formula	space group	method	result
thortveitite-type Y2Si2O7	-	PBEsol	volume of the conventional unit cell 284.9 Å³; number of atoms in the cell 22
monoclinic YTeBr	P21/m, no. 11	r2SCAN+D4	volume of the conventional unit cell 429.2 Å³; number of formula units Z 4
orthorhombic Ag2S	Cmcm, no. 63	r2SCAN	volume of the conventional unit cell (Z = 4) 244.6 Å³
monoclinic Be4SiGe3As4P4	Cm, no. 8	SevenNet-0 (machine-learned potential)	volume of the conventional unit cell 597.2 Å³; number of atoms in the cell 32; volume per atom 18.66 Å³
K2HF	P4/mmm	r2SCAN+rVV10	volume of the conventional unit cell (Z = 1) 78.82 Å³
vacancy-ordered double perovskite SnCs2I6	-	PBEsol	volume of the conventional unit cell (Z = 4) 1543 Å³
trigonal Mo2ScLiO8	P-3m1, no. 164	r2SCAN	volume of the conventional unit cell (12 atoms) 168.5 Å³
orthorhombic CrB	-	PBEsol	volume of the conventional unit cell (8 atoms) 65.12 Å³
tetragonal Sn2RbCsCl6	P4/mmm, no. 123	PBEsol	volume of the conventional unit cell 333.8 Å³; number of formula units Z 1
CsAlH4	I41/amd	r2SCAN	volume of the conventional unit cell (24 atoms) 456.5 Å³; volume per atom 19.02 Å³
Cd2InN	R-3m	HSE06	volume of the conventional unit cell (hexagonal axes, 12 atoms) 228.5 Å³; volume per atom 19.05 Å³
rutile HfO2	P42/mnm	PBEsol	volume of the conventional unit cell (6 atoms) 74.02 Å³
hexagonal Zr3Si3Sb8	P-6, no. 174	PBEsol	volume of the conventional unit cell (Z = 1) 327.2 Å³
tetragonal MgRbP	P4/nmm, no. 129	PET-OMat-S (machine-learned potential)	volume of the conventional unit cell (Z = 2) 164.6 Å³
orthorhombic AlAgTe2	Pmn21, no. 31	rev-vdW-DF2	volume of the conventional unit cell 254.1 Å³; number of atoms in the cell 8
monoclinic LuY3B4	Cm, no. 8	HSE06	volume of the conventional unit cell (16 atoms) 288.3 Å³
tetragonal WSrO4	-	PBEsol	volume of the conventional unit cell 345.8 Å³; number of formula units Z 4
monoclinic Cr2LiF6	C2/c, no. 15	r2SCAN	volume of the conventional unit cell (Z = 4) 395.6 Å³; volume per atom 10.99 Å³
orthorhombic AlY4Se2	Cmcm, no. 63	r2SCAN+rVV10	volume of the conventional unit cell (28 atoms) 732.8 Å³
orthorhombic GaSc3Si2	Immm, no. 71	PBEsol	volume of the conventional unit cell (Z = 2) 217.4 Å³
cubic CoMoSi	F-43m, no. 216	LDA	volume of the conventional unit cell 162.3 Å³; number of formula units Z 4
K2PbSnCl6	P4/mmm	PET-OMat-S (machine-learned potential)	volume of the conventional unit cell 359.6 Å³; number of atoms in the cell 10; volume per atom 35.96 Å³
hexagonal Ag2Ba	P6/mmm, no. 191	HSEsol	volume of the conventional unit cell 87.47 Å³; number of atoms in the cell 3; volume per atom 29.16 Å³
LaPd8P2	C2/m	r2SCAN	volume of the conventional unit cell (22 atoms) 357.9 Å³; volume per atom 16.27 Å³